We ran r²SCAN on SnAs2O5 (C2/c) and found that its volume of the unit cell is 441.0 Å³ and its number of formula units Z is 4.
We ran vdW-DF-cx on WNbSeTe3 (P3m1) and found that its unit cell volume (Z = 2) is 293.6 Å³ and its volume per atom is 24.47 Å³.
We ran r²SCAN on Sr6Ni3O11 (Immm) and found that its volume of the unit cell (40 atoms) is 531.2 Å³.
We ran HSE on Rb2CaZnF6 (Fm-3m, cubic) and found that its unit-cell volume is 636.5 Å³ and its number of formula units Z is 4.
When La3Pt2Ge2 (Immm) is calculated with r²SCAN, the unit-cell volume is 356.4 Å³ and the number of atoms in the cell is 14.
When β-trilithium antimonide is calculated with r²SCAN, the unit cell volume (16 atoms) is 280.5 Å³.
When La2Cu2Al5Ga (Amm2, orthorhombic) is calculated with GGA-PBEsol, the unit-cell volume is 380.6 Å³, the number of formula units Z is 2 and the volume per atom is 19.03 Å³.
We ran GGA-PBE on Cs2PtHg (Fm-3m, cubic) and found that its unit cell volume (Z = 4) is 629.8 Å³ and its volume per atom is 39.36 Å³.
When Mo3Ni (Pm-3m) is calculated with EAM (force field), the conventional cell volume is 63.27 Å³ and the number of atoms in the cell is 4.
We ran r²SCAN on UGaSi (Imma, orthorhombic) and found that its cell volume is 241.8 Å³ and its number of formula units Z is 4.
We ran r²SCAN on LiNa2AgO2 (I4/mmm) and found that its volume of the unit cell (12 atoms) is 174.3 Å³.
We ran r2SCAN+rVV10 on Cs2AgPS4 (I-4) and found that its unit-cell volume is 459.4 Å³, its number of atoms in the cell is 16 and its volume per atom is 28.71 Å³.
When BiPTe2S (P2/m, monoclinic) is calculated with rVV10, the cell volume (Z = 2) is 292.1 Å³ and the volume per atom is 29.21 Å³.
When Y4C5 (Pbam, orthorhombic) is calculated with r2SCAN+rVV10, the unit cell volume is 287.3 Å³ and the number of atoms in the cell is 18.
We ran r²SCAN on Fe2IrGe (F-43m, cubic) and found that its unit cell volume is 206.9 Å³ and its number of formula units Z is 4.
We ran r²SCAN on La2NiIr3Sn4 (P-4m2, tetragonal) and found that its conventional cell volume (10 atoms) is 218.0 Å³ and its volume per atom is 21.80 Å³.